r2SCAN run on monoclinic Ca3In2 [C2/c, monoclinic] finished: field gradient Vzz (In) = 6.95 ×10²¹ V/m², field gradient's asymmetry (In) = 0.44, quadrupole coupling size (In) = 130 MHz, highest NQR line (In) = 21.3 MHz
HSE06 + SOC run on orthorhombic AuTe2Cl [Cmcm, orthorhombic] finished: undoped conductivity over relaxation time (c, 300 K) = 17 ×10¹⁸ per Ω m s, undoped conductivity over relaxation time (c, 600 K) = 21 ×10¹⁸ per Ω m s, undoped conductivity over relaxation time (c, 900 K) = 27 ×10¹⁸ per Ω m s
r2SCAN + SOC run on orthorhombic MgCuP [Pnma, orthorhombic], mobile electrons (remark: The undoped crystal's own electrons and holes change the coefficient by 10 μV/K or more up to 10¹⁸ per cm³ at 300 K, up to 10¹⁹ at 600 K and up to 10²⁰ at 900 K, and the second set's often at heavier doping and lower temperature too. Those values hang on the gap, and on giving electrons and holes the same relaxation time. r2SCAN usually makes a gap too narrow. HSE06 gives these bands a gap of 0.50 eV) finished: highest power factor over relaxation time (with a coefficient of at least 100 microvolt per K, 600 K) = 14 ×10¹⁰ W/(m K² s), highest power factor over relaxation time (with a coefficient of at least 100 microvolt per K, 900 K) = 27 ×10¹⁰ W/(m K² s)
HLE16 run on hexagonal ordered Ge0.75Si0.25C [P-6m2, hexagonal], +2% [11-20] uniaxial strain finished: mean electron mass = 0.54 electron masses
r2SCAN run on tetragonal SrMgAu2Al [I-4m2, tetragonal] finished: shear modulus = 20.8 GPa, Young's modulus = 56.5 GPa, Poisson ratio = 0.36, density = 7.88 g/cm³, hydrostatic bulk modulus = 67.1 GPa, universal anisotropy index = 0.64
r2SCAN run on HfRhGa [P-62m], dilute Sn solute (remark: it replaces Ga; with a chemical potential of -0.73 eV for the replaced atom) finished: heat of solution from its element = -0.60 eV
r2SCAN run on orthorhombic KGeON [Pca21, orthorhombic] finished: rms displacement along one axis at 0 K (K) = 0.058 Å, rms displacement along one axis at 0 K (Ge) = 0.034 Å, rms displacement along one axis at 0 K (O) = 0.062 Å, rms displacement along one axis at 0 K (N) = 0.054 Å
r2SCAN + SOC run on trigonal Al2VF9 [P-3m1, trigonal] finished: orbital moments (spins along [−0.01 −0.01 1], V) = -0.028 μB